We ran DFT (r2SCAN) on ErCd3 (space group Cmcm) and found that its mean net atomic charge of Er from Bader analysis is 1.45 e and its mean net atomic charge of Cd from Bader analysis is -0.48 e.
We ran DFT (r2SCAN) on LaPtGa2Al4 (space group P4/mmm) and found that its mean atomic volume is 19 Å³/atom.
When YbI2 (space group Pnnm) (+3.6% shear strain between [001] and [100]) is calculated with HSE06+BSE, the median energy of optical transitions is 6.027 eV.
We ran hybrid DFT (HSE06) on Cs3AuHF (space group P21/m) and found that its computed bandgap is 3.1 eV.